Task: estimate the SevenNet-0 (machine-learned potential) result for TiWRuAl3 (space group Amm2).
Answer: unit cell volume 180.8 Å³ and number of atoms in the cell 12